{"formula": "Al₃IrZr₂", "sg": "R-3m, rhombohedral", "xc": "r2SCAN meta-GGA", "L* (CIELAB colour)": 80, "color coordinate a*": 1, "color parameter b*": 8, "chroma C*": 8}
{"formula": "C₁₂H₂₀N₂O₂", "sg": "C2/c, monoclinic", "xc": "r2SCAN+rVV10", "incompressibility [GPa]": 11}
{"formula": "ScZr2Si2", "sg": "P4/mbm", "xc": "r2SCAN meta-GGA", "D_calc [g cm⁻³]": 5.01, "decomposition energy (negative if stable) [meV per atom]": 21, "cohesive energy (E_coh) [eV per atom]": 5.82, "density of states at the Fermi energy [per eV per atom]": 0.66}
{"formula": "CCrMoN", "sg": "P3m1, trigonal", "case": "(0001)-plane biaxial strain: -1%", "xc": "DFT (PBEsol)", "density of states N(E) averaged over approximately E_F ± 0.2 eV [states/eV per atom]": 0.473, "average v_F [10⁵ m/s]": 4.299, "strain energy per atom [meV per atom]": 4.355, "average in-plane normal stress (+ tensile, − compressive) [GPa]": -7.567}